Computed values

- orthorhombic SrCu₃Al₂ [Cmcm, no. 63]: DFT (r2SCAN) interband part of Im ε(ω) at a photon energy of 3 eV 12, interband part of Im ε(ω) at a photon energy of 5 eV 4.8